First-principles data

Task: estimate the r2SCAN+rVV10 result for Cu2MgSiSe4 in Pmn21.
Answer: particle flatness (Wulff model) 1.43, percentage area of the main crystallographic form in the equilibrium habit 36 % and ⟨γ⟩_Wulff 0.465 J m-2